Calculated properties

| Formula | Symmetry | System | Theory | Remark | Result |
|---|---|---|---|---|---|
| Yb2IrGe2 | No. 12 | - | r2SCAN | metallic, and in good metals electrons carry most of the heat | bulk/shear modulus ratio 1.90; longitudinal sound velocity 3.65 km s⁻¹; transverse elastic wave velocity vt 2.03 km s⁻¹; Debye-averaged speed of sound 2.26 km s⁻¹; characteristic Debye temperature Θ 246 K; κ_min 0.57 W/(m·K) |
| Ag3PtCl8 | No. 21 | - | r²SCAN+rVV10 | - | mean atoms-in-molecules (AIM) basin volume for Ag 18.3 Å3; mean atoms-in-molecules (AIM) basin volume for Pt 14.2 Å3; mean atoms-in-molecules (AIM) basin volume for Cl 27.0 Å3 |
| Sm3MnGaS7 | No. 173 | - | r²SCAN shifted to the HSE06 gap | 4f levels left out | photon energy at which the direct absorption coefficient reaches 1 μm⁻¹ 2.93 eV; calculated offset of the absorption onset above the band gap 0.12 eV; photon energy at which the direct absorption coefficient reaches 10 μm⁻¹ 3.49 eV; direct contribution to the absorption coefficient at 589 nm 0.00 per μm; η_max of an ideal 0.5 μm thick solar cell (direct transitions only) 5.2 % |
| Pd2Pt2Cu3 | C2/m | - | r2SCAN | - | Vzz at the Pd nucleus -1.52 ×10²¹ V/m²; absolute value of eQV_zz/h at the palladium nucleus 24.2 MHz; highest-frequency Pd NQR line 7.26 MHz |
| Na2AgPaTe4 | No. 10 | - | r²SCAN+rVV10 | - | energy separation ΔE to the next valence band 0.23 eV |
| RuVCoGa | No. 216 | with the lattice vectors of RuFeCoGa | r2SCAN | - | electronic DOS in a window of about ±0.2 eV centered on the Fermi energy 0.587 states/eV per atom; mean Fermi velocity ⟨vF⟩ 2.426 10⁵ m/s; spin polarization P close to the Fermi level 92.32 %; maximum spin magnetic moment on a single atom 1.120 μ_B |
| PbGdAgS3 | C2/m | - | r2SCAN | - | CBM effective mass 0.35 m_0 |
| MnPd2 | No. 71 | - | HSE06 | not the ground state | lowest zone-center optical phonon frequency (negative if imaginary) 118.0 1/cm |
| CdAlSbSe | No. 160 | ε_biax = -1% in the (0001) plane | MACE-MPA-0+D3(BJ) (machine-learned potential) | - | lowest zone-center optical phonon frequency (negative if imaginary) 34.36 1/cm |
| Y2MnS4 | No. 227 | +3% uniaxial deformation along [001] | PBEsol | - | atomic volume 23 Å³/atom |
| EuTmCuS3 | No. 63 | - | PBEsol+U | without LO-TO splitting | highest optical phonon frequency at Γ 308 1/cm |
| non-crystalline (SiO2)0.54(Al2O3)0.255(La2O3)0.204 | - | - | r²SCAN+rVV10 | a learned potential made the glass; this method failed its lab check; its conductivities tend to be low | harmonic Allen-Feldman heat conductivity at 300 K 0.756 W/(m·K); thermal diffusivity (300 K) 0.366 mm²/s |
| Mn4Hg | I4/m | - | r2SCAN | - | formation energy 0.0 eV atom⁻¹ |
| Sr5O(AsO4)3 | No. 176 | - | r2SCAN | - | As 4s orbital occupancy per atom 0.5; centre of gravity of the occupied As 4s states with respect to the top of the valence band -7.42 eV; As 4p orbital occupancy per atom 1.2; centre of gravity of the occupied As 4p states with respect to the top of the valence band -3.99 eV; O 2p orbital occupancy per atom 5.1; centre of gravity of the occupied O 2p states with respect to the top of the valence band -1.64 eV |
| CrU2S6 | No. 14 | - | r2SCAN | - | Vzz at the Cr nucleus 2.37 ×10²¹ V/m²; quadrupole asymmetry parameter for chromium 0.35; absolute value of eQV_zz/h at the chromium nucleus 8.60 MHz; highest-frequency Cr NQR line 4.39 MHz |
| D022 VNi3 | I4/mmm | -0.8% uniaxial strain along [001] | MEAM (force field) | - | lowest zone-center optical phonon frequency (negative if imaginary) 148.0 1/cm |